First-principles data

MACE-MPA-0 (machine-learned potential) run on Na2HOCl (P2_1/m) finished: volume of the conventional unit cell (Z = 2) = 158.9 Å³
PBE+D3(BJ) run on BaZnAsI (Pmm2) finished: cell volume = 151.5 Å³, number of atoms in the cell = 4, volume per atom = 37.87 Å³
DFT (LDA) run on Hf8Fe3Ni (P422) finished: unit cell volume (12 atoms) = 202.3 Å³
DFT-r2SCAN run on Hf3TiC4 (R-3m) finished: volume of the conventional unit cell (hexagonal axes) = 286.1 Å³, number of formula units Z = 3
r2SCAN+rVV10 run on Cs2ZnS2 (Ibam) finished: conventional cell volume = 627.2 Å³, number of formula units Z = 4
MACE-MPA-0 (machine-learned potential) run on SbB2N3 (Cm) finished: volume of the conventional unit cell = 361.1 Å³, number of formula units Z = 4
r2SCAN+D4 run on H5IO3 (P2_1) finished: unit-cell volume = 207.7 Å³, number of formula units Z = 2
DFT-r2SCAN run on Ca4Al3GaO10 (Cm) finished: unit-cell volume (36 atoms) = 412.8 Å³